Simulation summary

tetragonal Ta2RuRh intermetallic (space group I4/mmm, no. 139)
functional: r2SCAN
ρλ figure of merit along the worst transport axis: 7.17 ×10⁻¹⁶ Ω m²

YSc3C2Te2 (space group P3m1)
functional: r2SCAN
calculated SOC-corrected band gap: 0.00 eV